MoFe2Co2 (P-1) | GGA-PBEsol | cell volume V (5 atoms): 58.15 Å³ | volume per atom: 11.63 Å³
BaGa2TiO6 (C2/c) | r2SCAN meta-GGA | cell volume V (Z = 4): 532.4 Å³
Ru2PtNi (Pmmm) | MACE-MPA-0 (machine-learned potential) | cell volume V: 54.77 Å³ | number of formula units Z: 1
Zr2InAl (P4/mmm) | PET-OMAD-S (machine-learned potential) | cell volume V: 79.89 Å³ | number of formula units Z: 1
Ga4SbAs2P (P-42m) | GGA-PBE | cell volume V: 195.8 Å³ | number of formula units Z: 1
Ti2SSe3 (P3m1) | optB88-vdW | cell volume V (6 atoms): 132.6 Å³
Nb2Co3Rh3 (Fmmm) | PET-OMat-S (machine-learned potential) | cell volume V: 434.7 Å³ | number of formula units Z: 4 | volume per atom: 13.59 Å³
ZrAg5Sb (P4/mmm) | r2SCAN meta-GGA | cell volume V: 144.6 Å³ | number of atoms in the cell: 7
AuBiSe2 (P3m1) | rev-vdW-DF2 | cell volume V: 119.7 Å³ | number of formula units Z: 1
Mn2CoPt2Cu3 (Amm2) | PET-OMat-S (machine-learned potential) | cell volume V (Z = 2): 211.4 Å³
PtNiSi2 (Pmn2_1) | WC | cell volume V: 108.8 Å³ | number of atoms in the cell: 8
BAl3P2Sb2 (Cm) | PET-OMat-S (machine-learned potential) | cell volume V: 357.8 Å³ | number of formula units Z: 2